compound & symmetry & system & theory & remark & ω_max(Γ) [1/cm] \\
\hline
ruarsite (AsRuS) & P2_1/c & - & DFT-r2SCAN & without LO-TO splitting & 447 \\
tetragonal Co3Nb2NiSi4 & P-4m2 & - & DFT (LDA) & without LO-TO splitting & 564 \\
tetragonal CoNi2Ti & P4/mmm & - & DFT-PBEsol & without LO-TO splitting & 291 \\
TaVMo2 & C2/m & - & SevenNet-0 (machine-learned potential) & without LO-TO splitting & 211 \\
rhombohedral IrNi3Zr2 & R-3m & - & SevenNet-0 (machine-learned potential) & without LO-TO splitting & 295 \\
TlScF6 & R-3 & - & DFT-PBEsol & without LO-TO splitting & 581 \\
orthorhombic CuF5Ru & Imm2 & - & PBEsol+U & has imaginary modes; without LO-TO splitting & 610 \\
trigonal GeSSc4Te6 & P-3m1 & - & r²SCAN+rVV10 & without LO-TO splitting & 277 \\
tetragonal CoNiPt4 & P4/mmm & ε_[100] = +1.5%, uniaxial & DFT-PBEsol & without LO-TO splitting & 249 \\
monoclinic AlSSeTl & Pm & - & r²SCAN+D3(BJ) & without LO-TO splitting & 441 \\
rhombohedral Al4GaP5 & R3m & - & PET-OMAD-S+D3(BJ) (machine-learned potential) & without LO-TO splitting & 479 \\
trigonal germanium(IV) sulfide (GeS2) & P3_121 & -0.75% biaxial strain parallel to (0001) & DFT-HSE06 & without LO-TO splitting & 422 \\
trigonal BiO8P2Sc & P-3m1 & - & DFT-r2SCAN & has imaginary modes; without LO-TO splitting & 1132 \\
rhombohedral Sc2SiTe & R-3m & - & DFT-r2SCAN & without LO-TO splitting & 314 \\
tetragonal Ba4CaTe5 & I4/mmm & - & DFT-r2SCAN & without LO-TO splitting & 165 \\
rhombohedral In5N3P2 & R3m & - & MACE-MPA-0 (machine-learned potential) & without LO-TO splitting & 527 \\
C15 HfMo2 & - & - & DFT-r2SCAN & without LO-TO splitting & 331 \\
rhombohedral AsGa5N3P & R3m & - & PET-MAD-S 1.6 (machine-learned potential) & without LO-TO splitting & 663 \\
rhombohedral Al2CaO6Sn & R3 & - & DFT-PBEsol & without LO-TO splitting & 720 \\
cubic HfMgRh2 & Fm-3m & - & DFT-r2SCAN & without LO-TO splitting & 299 \\
trigonal Cu2MgPd3 & P-3m1 & - & DFT-r2SCAN & without LO-TO splitting & 301 \\
trigonal F6SrZn2 & P-31m & ε_[1-100] = +2%, uniaxial & DFT-r2SCAN & without LO-TO splitting & 448 \\
BeHgZnSe3 & Imm2 & - & PET-OMAD-S (machine-learned potential) & without LO-TO splitting & 484 \\
orthorhombic Al2Ga2NP2Sb & Pmm2 & - & DFT-HSE06 & without LO-TO splitting & 544 \\